DFT results

According to rigid-ion Morse (force field), GeTiO4 (space group Cmmm, no. 65) has a unit cell volume (Z = 2) of 119.1 Å³.
At the GGA-PBEsol level, cubic perovskite CsCdBr3 shows a unit cell volume (Z = 1) of 164.3 Å³.
At the PET-MAD-S 1.6+D3(BJ) (machine-learned potential) level, SrCa5S6 (space group C2/m) shows a unit cell volume of 564.5 Å³, a number of atoms in the cell of 24 and a volume per atom of 23.52 Å³.
According to GGA-PBEsol, Zn4SSe3 (space group Cm, no. 8) has a unit cell volume of 345.6 Å³ and a number of atoms in the cell of 16.
According to GGA-PBEsol, face-centered cubic Pd has a unit cell volume of 58.10 Å³, a number of atoms in the cell of 4 and a volume per atom of 14.53 Å³.
At the MACE-MPA-0 (machine-learned potential) level, IrCoSi2 (space group P21) shows a unit cell volume (8 atoms) of 96.91 Å³.
According to r2SCAN+U, MnAuPaO6 (space group P4_2nm, no. 102) has a unit cell volume of 231.7 Å³ and a number of atoms in the cell of 18.
At the PBE+D3(BJ) level, Ga2B3N4Sb (space group R3m, no. 160) shows a unit cell volume (hexagonal axes) of 303.8 Å³, a number of formula units Z of 3 and a volume per atom of 10.13 Å³.